Task: estimate the r²SCAN result for the (110) zircon-type VYbO$_4$ surface (top layer a half layer of O, then a half layer of YbV, a half layer of O and 2 O).
Answer: azimuthally averaged tensile surface stress 1.5 N/m